Simulation summary

YGe3(010) (Cmcm) on a CaCN2(01-12) (R-3m) substrate
functional: r²SCAN+rVV10
minimum interfacial distance: 2.05 Å

Pt2Si(100) (I4/mmm) on a NbRuSb(100) (F-43m) substrate
functional: r²SCAN+rVV10
minimum interfacial distance: 2.48 Å
interface dipole potential step ΔV: 1.64 eV

Fm-3m Cu(111) on Fm-3m LaP(100)
functional: r²SCAN+rVV10
minimum interfacial distance: 2.38 Å
interface dipole potential step ΔV: 1.50 eV

CaPtO3(010) (Cmcm) on a LaScO3(111) (Pnma) substrate
functional: r²SCAN+rVV10
minimum interfacial distance: 2.18 Å
interface dipole potential step ΔV: -1.58 eV

P63/mmc TaS2(0001) on Fd-3m ZnGa2O4(111)
functional: r²SCAN+rVV10
minimum interfacial distance: 2.21 Å
interface dipole potential step ΔV: 0.665 eV

ScPdSb(100) (F-43m) on a Si(100) (Fd-3m) substrate, coincidence cell 2
functional: r²SCAN+rVV10
minimum interfacial distance: 2.36 Å
interface dipole potential step ΔV: -1.02 eV

TiSb2(101) (I4/mcm) on a SrS(100) (Fm-3m) substrate
functional: r²SCAN+rVV10
minimum interfacial distance: 2.58 Å
interface dipole potential step ΔV: 1.73 eV

Al6Ge5(10-11) (R-3c) on a CaPtF6(01-12) (R-3) substrate
functional: r²SCAN+rVV10
minimum interfacial distance: 1.71 Å